First-principles data

Ca3YHf2As6 (C2/m), neutral V_Hf, 36-site supercell by vdW-DF-cx => D(E) averaged from about 0.4 eV below to about 0.4 eV above EF 0.470 states/eV per atom
ordered Zr0.5Ti0.5Rh (Cmcm) by DFT (r2SCAN) => reflectance (λ = 450 nm) 50 %, reflectance (λ = 550 nm) 47 %, reflectance (λ = 633 nm) 53 %, reflectance (λ = 650 nm) 54 %